Computed values

| compound | space group | system | theory | result |
|---|---|---|---|---|
| ZrHf3S8 | R-3m, rhombohedral | substitutional iron on the hafnium site (Fe_Hf) | r2SCAN+rVV10 with HSE06 band edges | spectral width of the emission at room temperature (e⁻ capture, initial q = +1) 0.30 eV |
| Sc2Ir3Al | P63/mmc | - | DFT (r2SCAN) | absolute value of eQV_zz/h at the aluminum nucleus 10.4 MHz; highest-frequency Al NQR line 3.13 MHz |